Computed values

formula & symmetry & theory & result \\
\hline
Cr$_2$TiTe$_6$ & C2/m, no. 12 & r²SCAN+rVV10 & sizes of spin moments (with spin-orbit coupling, Cr) 2.97 μB; net spin moment (with spin-orbit coupling) 5.24 μB per formula unit \\
monoclinic Cu2CeNa2Te4 & C2/m, monoclinic & r²SCAN+rVV10 & sizes of spin moments (with spin-orbit coupling, Ce) 0.43 μB \\
TiFeIr$_4$Zn$_2$ & P4/mmm, no. 123 & r2SCAN meta-GGA & sizes of spin moments (with spin-orbit coupling, Fe) 3.40 μB; sizes of spin moments (with spin-orbit coupling, Ir) 0.27 μB; net spin moment (with spin-orbit coupling) 4.29 μB per formula unit \\
Sc$_4$NiIr$_3$ & I4/mmm, no. 139 & r2SCAN meta-GGA & sizes of spin moments (with spin-orbit coupling, Ni) 0.26 μB \\
PbGdAgS$_3$ & C2/m, no. 12 & r2SCAN meta-GGA & sizes of spin moments (with spin-orbit coupling, Gd) 6.93 μB \\
Sc$_3$AsTe & P2$_1$/m, no. 11 & r2SCAN meta-GGA & sizes of spin moments (with spin-orbit coupling, Sc) 0.17 μB \\
Pb2Bi2NiTi3O12 & P1 & r²SCAN+U & sizes of spin moments (with spin-orbit coupling, Ni) 1.67 μB \\
UIr$_2$Ge$_2$ & P4/nmm, no. 129 & r2SCAN meta-GGA & sizes of spin moments (with spin-orbit coupling, U) 2.12 μB \\
Ra$_2$AmB$_6$O$_{12}$ & R$\bar{3}$, no. 148 & r2SCAN meta-GGA & sizes of spin moments (with spin-orbit coupling, Am) 6.08 μB; net spin moment (with spin-orbit coupling) 6.83 μB per formula unit \\
Cr2ZrSbO8 & Cmmm & r²SCAN+U & sizes of spin moments (with spin-orbit coupling, Cr) 2.21 μB; net spin moment (with spin-orbit coupling) 5.00 μB per formula unit \\
Cs$_2$CuI$_8$ & P$\bar{1}$, no. 2 & r²SCAN+rVV10 & sizes of spin moments (with spin-orbit coupling, Cu) 0.28 μB \\
Mg$_2$ScUO$_6$ & R3, no. 146 & r²SCAN+U & sizes of spin moments (with spin-orbit coupling, U) 0.84 μB; net spin moment (with spin-orbit coupling) 0.94 μB per formula unit \\
PbIr2O6 & P-31m & r2SCAN meta-GGA & sizes of spin moments (with spin-orbit coupling, Ir) 0.00 μB; net spin moment (with spin-orbit coupling) 0.00 μB per formula unit \\
EuRuOsP$_2$ & I$\bar{4}$m2, no. 119 & r2SCAN meta-GGA & sizes of spin moments (with spin-orbit coupling, Eu) 6.76 μB; net spin moment (with spin-orbit coupling) 6.85 μB per formula unit \\
Rb$_2$U$_3$PuO$_{12}$ & R$\bar{3}$m, no. 166 & r²SCAN+U & sizes of spin moments (with spin-orbit coupling, Pu) 3.35 μB; net spin moment (with spin-orbit coupling) 3.82 μB per formula unit \\
Hf$_3$Zn$_7$Al$_2$ & R$\bar{3}$m, no. 166 & r2SCAN meta-GGA & sizes of spin moments (with spin-orbit coupling, Hf) 0.19 μB; net spin moment (with spin-orbit coupling) 0.24 μB per formula unit \\
WCr$_2$Pt$_8$ & Immm, no. 71 & r2SCAN meta-GGA & sizes of spin moments (with spin-orbit coupling, Cr) 3.01 μB \\
AgCrPuO$_6$ & P$\bar{3}$1c, no. 163 & r2SCAN meta-GGA & sizes of spin moments (with spin-orbit coupling, Ag) 0.24 μB; sizes of spin moments (with spin-orbit coupling, Cr) 1.82 μB; sizes of spin moments (with spin-orbit coupling, Pu) 1.48 μB; sizes of spin moments (with spin-orbit coupling, O) 0.13 μB; net spin moment (with spin-orbit coupling) 2.93 μB per formula unit \\
UPdSb & P6$_3$/mmc, no. 194 & r2SCAN meta-GGA & sizes of spin moments (with spin-orbit coupling, U) 2.59 μB; net spin moment (with spin-orbit coupling) 2.91 μB per formula unit \\
Mn$_2$Pd$_8$Bi & C2/m, no. 12 & r2SCAN meta-GGA & sizes of spin moments (with spin-orbit coupling, Mn) 4.15 μB \\
WCr$_3$ & Fm$\bar{3}$m, no. 225 & r2SCAN meta-GGA & sizes of spin moments (with spin-orbit coupling, W) 0.72 μB; net spin moment (with spin-orbit coupling) 0.06 μB per formula unit \\
MnPt2Al8 & Immm & r2SCAN meta-GGA & sizes of spin moments (with spin-orbit coupling, Mn) 2.82 μB \\
Fe$_2$Pd$_2$Pt$_5$ & C2/m, no. 12 & r2SCAN meta-GGA & sizes of spin moments (with spin-orbit coupling, Fe) 3.45 μB; sizes of spin moments (with spin-orbit coupling, Pd) 0.30 μB; sizes of spin moments (with spin-orbit coupling, Pt) 0.33 μB; net spin moment (with spin-orbit coupling) 8.86 μB per formula unit \\
USn$_2$Cl$_8$ & C2/m, no. 12 & r²SCAN+rVV10 & sizes of spin moments (with spin-orbit coupling, U) 1.75 μB \\
Sr2GaOsO6 & Fm-3m & r2SCAN meta-GGA & sizes of spin moments (with spin-orbit coupling, Os) 1.26 μB \\
FeIn2SnO6 & P1 & r²SCAN+U & sizes of spin moments (with spin-orbit coupling, Fe) 3.42 μB \\
AgPuCl$_4$ & C2/m, no. 12 & r²SCAN+rVV10 & sizes of spin moments (with spin-orbit coupling, Pu) 4.52 μB \\
Li$_2$Cr$_3$WO$_8$ & Cc, no. 9 & r²SCAN+U & sizes of spin moments (with spin-orbit coupling, Cr) 2.39 μB; sizes of spin moments (with spin-orbit coupling, W) 0.44 μB; net spin moment (with spin-orbit coupling) 3.98 μB per formula unit \\
NiCrTe$_3$ & R$\bar{3}$, no. 148 & r2SCAN meta-GGA & sizes of spin moments (with spin-orbit coupling, Ni) 0.84 μB; sizes of spin moments (with spin-orbit coupling, Cr) 3.29 μB; net spin moment (with spin-orbit coupling) 4.09 μB per formula unit \\
Rb2Au2NpTe4 & C2/m & r²SCAN+rVV10 & sizes of spin moments (with spin-orbit coupling, Np) 3.18 μB \\
Na$_3$BaEu$_2$BiSb$_2$ & Amm2, no. 38 & r²SCAN+rVV10 & sizes of spin moments (with spin-orbit coupling, Eu) 6.94 μB \\
Cs$_2$NiICl$_6$ & I4/mmm, no. 139 & r²SCAN+U+rVV10 & sizes of spin moments (with spin-orbit coupling, Ni) 1.44 μB; sizes of spin moments (with spin-orbit coupling, I) 0.20 μB \\